With r2SCAN meta-GGA, we obtain for TiAuIn (F-43m) (at 300 K) an ω at 50% κph accumulation (100 nm grains) of 61 1/cm and an ω at 90% κph accumulation (100 nm grains) of 142 1/cm.
With r2SCAN+U, we obtain for manganese(IV) carbonate (P2₁/c) (300 K) an ω at 50% κph accumulation (100 nm grains) of 106 1/cm and an ω at 90% κph accumulation (100 nm grains) of 248 1/cm.
With r2SCAN+rVV10, we obtain for Au₃Bi₄Nd₃ (I4̄3d) (300 K) an ω at 50% κph accumulation (100 nm grains) of 30 1/cm and an ω at 90% κph accumulation (100 nm grains) of 80 1/cm.
Calculations on Ba₄O₆Zr (R3̄c) (300 K) with r2SCAN meta-GGA yield an ω at 50% κph accumulation (100 nm grains) of 59 1/cm and an ω at 90% κph accumulation (100 nm grains) of 213 1/cm.
With r2SCAN+U, we obtain for O₁₀P₂SrV₂ (Fdd2) (600 K) an ω at 50% κph accumulation (100 nm grains) of 79 1/cm and an ω at 90% κph accumulation (100 nm grains) of 832 1/cm.
With r2SCAN+rVV10, we obtain for Ba₂S₈Sn₃ (C2/m) (300 K) an ω at 50% κph accumulation (100 nm grains) of 40 1/cm and an ω at 90% κph accumulation (100 nm grains) of 113 1/cm.
Calculations on copper dibromide (C2/m) (300 K) with r2SCAN+rVV10 yield an ω at 50% κph accumulation (100 nm grains) of 60 1/cm and an ω at 90% κph accumulation (100 nm grains) of 102 1/cm.
Calculations on SmBr3 (Cmcm) (at 300 K) with r2SCAN+rVV10 yield an ω at 50% κph accumulation (100 nm grains) of 48 1/cm and an ω at 90% κph accumulation (100 nm grains) of 123 1/cm.
Calculations on B₂O₅Th (C2/c) (300 K) with r2SCAN meta-GGA yield an ω at 50% κph accumulation (100 nm grains) of 51 1/cm.
With r2SCAN+rVV10, we obtain for HgCd4Te5 (R3m) (at 300 K) an ω at 50% κph accumulation (100 nm grains) of 34 1/cm and an ω at 90% κph accumulation (100 nm grains) of 81 1/cm.
Calculations on F₈SbY (P2₁/m) (300 K) with r2SCAN meta-GGA yield an ω at 50% κph accumulation (100 nm grains) of 51 1/cm and an ω at 90% κph accumulation (100 nm grains) of 362 1/cm.
With r2SCAN+rVV10, we obtain for KZnAs (P-6m2) (at 300 K) an ω at 50% κph accumulation (100 nm grains) of 76 1/cm and an ω at 90% κph accumulation (100 nm grains) of 158 1/cm.